tetragonal Ni in I4/mmm, #139 by r2SCAN meta-GGA → Ni 3d projected DOS at the Fermi level (states/eV per Ni atom) 0.93
monoclinic Ni4CuAl2 in P21/m, #11 by r2SCAN meta-GGA → Ni 3d projected DOS at the Fermi level (states/eV per Ni atom) 0.65, Cu 3d projected DOS at the Fermi level (states/eV per Cu atom) 0.12, Al 3p projected DOS at the Fermi level (states/eV per Al atom) 0.27
tetragonal Hf2WGa2 in P4/mbm, #127 by r2SCAN meta-GGA → Hf 5d projected DOS at the Fermi level (states/eV per Hf atom) 0.53, W 5d projected DOS at the Fermi level (states/eV per W atom) 0.95, Ga 4s projected DOS at the Fermi level (states/eV per Ga atom) 0.003, Ga 4p projected DOS at the Fermi level (states/eV per Ga atom) 0.12
hexagonal CaLaPt4In2 in P-6m2, #187 by r2SCAN meta-GGA → Ca 3d projected DOS at the Fermi level (states/eV per Ca atom) 0.23, La 5d projected DOS at the Fermi level (states/eV per La atom) 0.52, La 4f projected DOS at the Fermi level (states/eV per La atom) 0.054, Pt 5d projected DOS at the Fermi level (states/eV per Pt atom) 0.18, In 5s projected DOS at the Fermi level (states/eV per In atom) 0.067, In 5p projected DOS at the Fermi level (states/eV per In atom) 0.47
tetragonal Ca2Ag7Zn in P-4m2, #115 by r2SCAN meta-GGA → Ca 3d projected DOS at the Fermi level (states/eV per Ca atom) 0.47, Ag 4d projected DOS at the Fermi level (states/eV per Ag atom) 0.039, Zn 3d projected DOS at the Fermi level (states/eV per Zn atom) 0.006
tetragonal LaPdCuAs2 in I-4m2, #119 by r2SCAN meta-GGA → La 5d projected DOS at the Fermi level (states/eV per La atom) 0.57, La 4f projected DOS at the Fermi level (states/eV per La atom) 0.14, Pd 4d projected DOS at the Fermi level (states/eV per Pd atom) 0.34, Cu 3d projected DOS at the Fermi level (states/eV per Cu atom) 0.12, As 4s projected DOS at the Fermi level (states/eV per As atom) 0.056, As 4p projected DOS at the Fermi level (states/eV per As atom) 0.47
tetragonal La2Pd4GaAs3 in P-4m2, #115 by r2SCAN meta-GGA → La 5d projected DOS at the Fermi level (states/eV per La atom) 0.43, La 4f projected DOS at the Fermi level (states/eV per La atom) 0.11, Pd 4d projected DOS at the Fermi level (states/eV per Pd atom) 0.28, Ga 4s projected DOS at the Fermi level (states/eV per Ga atom) 0.12, Ga 4p projected DOS at the Fermi level (states/eV per Ga atom) 0.34, As 4s projected DOS at the Fermi level (states/eV per As atom) 0.037
orthorhombic Zr6AgZn5 in Immm, #71 by r2SCAN meta-GGA → Zr 4d projected DOS at the Fermi level (states/eV per Zr atom) 0.88, Ag 4d projected DOS at the Fermi level (states/eV per Ag atom) 0.14, Zn 3d projected DOS at the Fermi level (states/eV per Zn atom) 0.008
hexagonal Ti2TaAlC2 in P63/mmc, #194 by r2SCAN meta-GGA → Ti 3d projected DOS at the Fermi level (states/eV per Ti atom) 0.75, Ta 5d projected DOS at the Fermi level (states/eV per Ta atom) 0.49, Al 3p projected DOS at the Fermi level (states/eV per Al atom) 0.12, C 2p projected DOS at the Fermi level (states/eV per C atom) 0.039
monoclinic FeAuTe4 in C2/m, #12 by r2SCAN+rVV10 → Fe 3d projected DOS at the Fermi level (states/eV per Fe atom) 0.68, Au 5d projected DOS at the Fermi level (states/eV per Au atom) 0.12, Te 5s projected DOS at the Fermi level (states/eV per Te atom) 0.017, Te 5p projected DOS at the Fermi level (states/eV per Te atom) 0.46
rhombohedral Na3Ce3TiS8 in R-3m, #166 by r2SCAN meta-GGA → Ce 5d projected DOS at the Fermi level (states/eV per Ce atom) 0.034, Ce 4f projected DOS at the Fermi level (states/eV per Ce atom) 2.09, Ti 3d projected DOS at the Fermi level (states/eV per Ti atom) 0.41, S 3p projected DOS at the Fermi level (states/eV per S atom) 0.011
orthorhombic Sc2Ni2Zn in Immm, #71 by r2SCAN meta-GGA → Sc 3d projected DOS at the Fermi level (states/eV per Sc atom) 0.71, Ni 3d projected DOS at the Fermi level (states/eV per Ni atom) 0.30, Zn 3d projected DOS at the Fermi level (states/eV per Zn atom) 0.012
tetragonal La2Ir3PdSn4 in P-4m2, #115 by r2SCAN meta-GGA → La 5d projected DOS at the Fermi level (states/eV per La atom) 0.77, La 4f projected DOS at the Fermi level (states/eV per La atom) 0.086, Ir 5d projected DOS at the Fermi level (states/eV per Ir atom) 0.64, Pd 4d projected DOS at the Fermi level (states/eV per Pd atom) 0.38, Sn 5s projected DOS at the Fermi level (states/eV per Sn atom) 0.049, Sn 5p projected DOS at the Fermi level (states/eV per Sn atom) 0.41
Mg3Ag6Ga2 in C2/m by r2SCAN meta-GGA → Ag 4d projected DOS at the Fermi level (states/eV per Ag atom) 0.036, Ga 4s projected DOS at the Fermi level (states/eV per Ga atom) 0.064, Ga 4p projected DOS at the Fermi level (states/eV per Ga atom) 0.45
orthorhombic Y2Au3Al4Si2 in Cmmm, #65 by r2SCAN meta-GGA → Y 4d projected DOS at the Fermi level (states/eV per Y atom) 0.57, Au 5d projected DOS at the Fermi level (states/eV per Au atom) 0.055, Al 3p projected DOS at the Fermi level (states/eV per Al atom) 0.27, Si 3p projected DOS at the Fermi level (states/eV per Si atom) 0.15
monoclinic KCuMnS3 in P21/m, #11 by r2SCAN meta-GGA → Cu 3d projected DOS at the Fermi level (states/eV per Cu atom) 0.22, Mn 3d projected DOS at the Fermi level (states/eV per Mn atom) 0.41, S 3p projected DOS at the Fermi level (states/eV per S atom) 0.32
YMgB in Cmcm by r2SCAN meta-GGA → Y 4d projected DOS at the Fermi level (states/eV per Y atom) 0.88, B 2p projected DOS at the Fermi level (states/eV per B atom) 0.27
orthorhombic Y3Rh2Ge7 in Cmmm, #65 by r2SCAN meta-GGA → Y 4d projected DOS at the Fermi level (states/eV per Y atom) 0.53, Rh 4d projected DOS at the Fermi level (states/eV per Rh atom) 0.49, Ge 4s projected DOS at the Fermi level (states/eV per Ge atom) 0.064, Ge 4p projected DOS at the Fermi level (states/eV per Ge atom) 0.32
cubic HfCuAgZn in F-43m, #216 by r2SCAN meta-GGA → Hf 5d projected DOS at the Fermi level (states/eV per Hf atom) 0.84, Cu 3d projected DOS at the Fermi level (states/eV per Cu atom) 0.10, Ag 4d projected DOS at the Fermi level (states/eV per Ag atom) 0.058, Zn 3d projected DOS at the Fermi level (states/eV per Zn atom) 0.010
monoclinic Ti3Ni4As4 in Pm, #6 by r2SCAN meta-GGA → Ti 3d projected DOS at the Fermi level (states/eV per Ti atom) 0.41, Ni 3d projected DOS at the Fermi level (states/eV per Ni atom) 0.17, As 4s projected DOS at the Fermi level (states/eV per As atom) 0.005, As 4p projected DOS at the Fermi level (states/eV per As atom) 0.062
monoclinic Pd4Pt5Ag2 in C2/m, #12 by r2SCAN meta-GGA → Pd 4d projected DOS at the Fermi level (states/eV per Pd atom) 1.22, Pt 5d projected DOS at the Fermi level (states/eV per Pt atom) 1.28, Ag 4d projected DOS at the Fermi level (states/eV per Ag atom) 0.12
padmaite (BiPdSe) by r2SCAN meta-GGA → Bi 6s projected DOS at the Fermi level (states/eV per Bi atom) 0.066, Bi 6p projected DOS at the Fermi level (states/eV per Bi atom) 0.21, Pd 4d projected DOS at the Fermi level (states/eV per Pd atom) 0.39, Se 4p projected DOS at the Fermi level (states/eV per Se atom) 0.44
cubic GaV4S8 in F-43m, #216 by r2SCAN meta-GGA → Ga 4s projected DOS at the Fermi level (states/eV per Ga atom) 0.007, Ga 4p projected DOS at the Fermi level (states/eV per Ga atom) 0.014, V 3d projected DOS at the Fermi level (states/eV per V atom) 0.54, S 3p projected DOS at the Fermi level (states/eV per S atom) 0.048
rhombohedral Zr2Zn16Ga in R3m, #160 by r2SCAN meta-GGA → Zr 4d projected DOS at the Fermi level (states/eV per Zr atom) 0.98, Zn 3d projected DOS at the Fermi level (states/eV per Zn atom) 0.006, Ga 4s projected DOS at the Fermi level (states/eV per Ga atom) 0.035, Ga 4p projected DOS at the Fermi level (states/eV per Ga atom) 0.16
cubic Ti3AlN in Pm-3m, #221 by r2SCAN meta-GGA → Ti 3d projected DOS at the Fermi level (states/eV per Ti atom) 1.13, Al 3p projected DOS at the Fermi level (states/eV per Al atom) 0.11, N 2p projected DOS at the Fermi level (states/eV per N atom) 0.083
orthorhombic Zr3PdC in Cmcm, #63 by r2SCAN meta-GGA → Zr 4d projected DOS at the Fermi level (states/eV per Zr atom) 0.65, Pd 4d projected DOS at the Fermi level (states/eV per Pd atom) 0.18, C 2p projected DOS at the Fermi level (states/eV per C atom) 0.094
tetragonal CaY4Te5 in I4/m, #87 by r2SCAN+rVV10 → Ca 3d projected DOS at the Fermi level (states/eV per Ca atom) 0.33, Y 4d projected DOS at the Fermi level (states/eV per Y atom) 0.97, Te 5s projected DOS at the Fermi level (states/eV per Te atom) 0.007, Te 5p projected DOS at the Fermi level (states/eV per Te atom) 0.076
tetragonal RhIrIn2 in P4/mmm, #123 by r2SCAN meta-GGA → Rh 4d projected DOS at the Fermi level (states/eV per Rh atom) 0.71, Ir 5d projected DOS at the Fermi level (states/eV per Ir atom) 0.52, In 5s projected DOS at the Fermi level (states/eV per In atom) 0.021, In 5p projected DOS at the Fermi level (states/eV per In atom) 0.16
monoclinic FeIr5 in P2/m, #10 by r2SCAN meta-GGA → Fe 3d projected DOS at the Fermi level (states/eV per Fe atom) 0.54, Ir 5d projected DOS at the Fermi level (states/eV per Ir atom) 0.75
monoclinic La6SiP2Te3 in C2/m, #12 by r2SCAN+rVV10 → La 5d projected DOS at the Fermi level (states/eV per La atom) 0.60, La 4f projected DOS at the Fermi level (states/eV per La atom) 0.074, Si 3p projected DOS at the Fermi level (states/eV per Si atom) 0.14, P 3p projected DOS at the Fermi level (states/eV per P atom) 0.054, Te 5s projected DOS at the Fermi level (states/eV per Te atom) 0.002, Te 5p projected DOS at the Fermi level (states/eV per Te atom) 0.073
tetragonal BaPd2P4 in I4/mmm, #139 by r2SCAN meta-GGA → Ba 5d projected DOS at the Fermi level (states/eV per Ba atom) 0.12, Pd 4d projected DOS at the Fermi level (states/eV per Pd atom) 0.26, P 3p projected DOS at the Fermi level (states/eV per P atom) 0.21
tetragonal Pd2AgAs in P4/mmm, #123 by r2SCAN meta-GGA → Pd 4d projected DOS at the Fermi level (states/eV per Pd atom) 0.27, Ag 4d projected DOS at the Fermi level (states/eV per Ag atom) 0.042, As 4s projected DOS at the Fermi level (states/eV per As atom) 0.11, As 4p projected DOS at the Fermi level (states/eV per As atom) 0.36